When tungsten tin phosphide (W₂SnP) (space group P4mm) is calculated with HSEsol, the unit-cell volume is 64.10 Å³, the number of atoms in the cell is 4 and the volume per atom is 16.02 Å³.

We ran r²SCAN on TiMn₂Fe₄Al₄Si₂ (space group Immm) and found that its conventional cell volume (Z = 2) is 339.0 Å³.

When GaAl₃P₃Sb (space group Cm) is calculated with SevenNet-l3i5 (machine-learned potential), the unit cell volume (16 atoms) is 365.5 Å³.

When Mn₂GaO₂(BO₃) (space group Pbam) is calculated with r²SCAN+U, the unit cell volume (36 atoms) is 366.5 Å³ and the volume per atom is 10.18 Å³.

When intermetallic WNbRuCu (space group P2/m) is calculated with MACE-MPA-0 (machine-learned potential), the conventional cell volume (Z = 1) is 60.19 Å³.

We ran r²SCAN+rVV10 on TiSe₃ (titanium triselenide) (space group P2₁/m) and found that its cell volume is 174.4 Å³ and its number of atoms in the cell is 8.

When Zr₂CCl₂ (space group R3̄m) is calculated with r²SCAN+rVV10, the volume of the conventional unit cell (hexagonal axes) is 271.1 Å³ and the number of formula units Z is 3.

When intermetallic Zr₅MnRh₄ (space group P4/mmm) is calculated with r²SCAN, the unit cell volume is 173.2 Å³, the number of formula units Z is 1 and the volume per atom is 17.32 Å³.

We ran LDA on GaAlPAs (space group R3m) and found that its unit-cell volume (hexagonal axes) is 252.7 Å³ and its number of formula units Z is 3.

We ran r²SCAN on ScIn(BO₃)₂ (space group R3̄) and found that its unit-cell volume (hexagonal axes, Z = 3) is 307.5 Å³.

When Ba3YInSb4 (space group P63mc) is calculated with r²SCAN, the conventional cell volume (18 atoms) is 661.7 Å³ and the volume per atom is 36.76 Å³.

We ran PBEsol on Na2SO (space group P31m) and found that its unit-cell volume is 207.7 Å³, its number of formula units Z is 3 and its volume per atom is 17.31 Å³.

We ran r²SCAN on Sr4PtAu (space group P-1) and found that its unit cell volume is 245.3 Å³ and its number of formula units Z is 1.

We ran r²SCAN on PdTe (palladium monotelluride) (space group P6₃mc) and found that its unit-cell volume is 105.2 Å³ and its number of atoms in the cell is 4.

When magnesium aluminum gallium telluride (Mg₂Al₃GaTe₈) (space group C2) is calculated with PBEsol, the volume of the conventional unit cell (28 atoms) is 887.4 Å³.

When cesium potassium gold chloride (Cs₃KAuCl₃) (space group P4/mmm) is calculated with BEEF-vdW, the unit cell volume is 359.8 Å³ and the number of formula units Z is 1.